First-principles data

Task: estimate the r²SCAN+rVV10 result for amorphous Si63Ba20B17 oxide (remark: a learned potential made the glass).
Answer: vibrational entropy at room temperature 2.03 k_B per atom and zero-point energy per atom 98.6 meV atom⁻¹

Q: What does r²SCAN+rVV10 give for melt-quenched amorphous S-Se-Sb-As (26 at.% Se, 22 at.% Sb and 20 at.% As, balance S) (remark: a learned potential made the glass)?
A: The vibrational entropy at room temperature is 4.74 k_B per atom and the zero-point energy per atom is 29.3 meV atom⁻¹.

Task: estimate the r²SCAN+rVV10 result for melt-quenched amorphous tin aluminum oxide (Sn$_{0.71}$Al$_{0.29}$O$_{1.855}$) (remark: a learned potential made the glass).
Answer: vibrational entropy at room temperature 2.13 k_B per atom and zero-point energy per atom 74.6 meV atom⁻¹

Task: estimate the r²SCAN+rVV10 result for melt-quenched amorphous aluminum zinc sodium silicon oxide (Al$_{0.57}$Zn$_{0.19}$Na$_{0.14}$Si$_{0.1}$O$_{1.315}$) (remark: a learned potential made the glass).
Answer: vibrational entropy at room temperature 2.00 k_B per atom and zero-point energy per atom 83.3 meV atom⁻¹

Q: What does r²SCAN+rVV10 give for amorphous Al56Zr39Ta5 oxide (remark: a learned potential made the glass)?
A: The vibrational entropy at room temperature is 1.89 k_B per atom and the zero-point energy per atom is 80.5 meV atom⁻¹.

Q: What does r²SCAN+rVV10 give for melt-quenched amorphous tantalum germanium oxide (Ta$_{0.67}$Ge$_{0.33}$O$_{2.335}$) (remark: a learned potential made the glass)?
A: The vibrational entropy at room temperature is 2.39 k_B per atom and the zero-point energy per atom is 74.3 meV atom⁻¹.

Q: What does r²SCAN+rVV10 give for melt-quenched amorphous titanium lead oxide (Ti$_{0.88}$Pb$_{0.12}$O$_{1.88}$) (remark: a learned potential made the glass)?
A: The vibrational entropy at room temperature is 2.26 k_B per atom and the zero-point energy per atom is 71.5 meV atom⁻¹.

Task: estimate the r²SCAN+rVV10 result for amorphous Hf47Zr40Ti13 oxide (remark: a learned potential made the glass).
Answer: vibrational entropy at room temperature 2.29 k_B per atom and zero-point energy per atom 69.1 meV atom⁻¹

Task: estimate the r²SCAN+rVV10 result for amorphous Ta64Zr26Al10 oxide (remark: a learned potential made the glass).
Answer: vibrational entropy at room temperature 2.35 k_B per atom and zero-point energy per atom 72.6 meV atom⁻¹

Q: What does DFT-r2SCAN give for a-Fe-Zr-P (20 at.% Zr and 17 at.% P, balance Fe) (remark: a learned potential made the glass)?
A: The vibrational entropy at room temperature is 3.60 k_B per atom and the zero-point energy per atom is 37.0 meV atom⁻¹.

Task: estimate the r²SCAN+rVV10 result for amorphous Hf85Al15 oxynitride with 22% N (remark: a learned potential made the glass).
Answer: vibrational entropy at room temperature 2.37 k_B per atom and zero-point energy per atom 70.6 meV atom⁻¹

Task: estimate the r²SCAN+rVV10 result for amorphous As11Se89 (remark: a learned potential made the glass).
Answer: vibrational entropy at room temperature 5.34 k_B per atom and zero-point energy per atom 24.6 meV atom⁻¹

Q: What does r²SCAN+rVV10 give for amorphous Ta52Ge48 oxide (remark: a learned potential made the glass)?
A: The vibrational entropy at room temperature is 2.38 k_B per atom and the zero-point energy per atom is 75.2 meV atom⁻¹.

Task: estimate the r²SCAN+rVV10 result for melt-quenched amorphous AlSiON (19.2 at.% Al, 19.2 at.% Si, 49.8 at.% O and 11.7 at.% N) (remark: a learned potential made the glass).
Answer: vibrational entropy at room temperature 1.54 k_B per atom and zero-point energy per atom 99.5 meV atom⁻¹

Q: What does r²SCAN+rVV10 give for melt-quenched amorphous C:H (44 at.% H, mass density 1.779 g cm⁻³) (remark: a learned potential made the glass)?
A: The vibrational entropy at room temperature is 0.649 k_B per atom and the zero-point energy per atom is 231 meV atom⁻¹.

Q: What does DFT-r2SCAN give for amorphous Co81Zr19 (remark: a learned potential made the glass)?
A: The vibrational entropy at room temperature is 3.88 k_B per atom and the zero-point energy per atom is 32.8 meV atom⁻¹.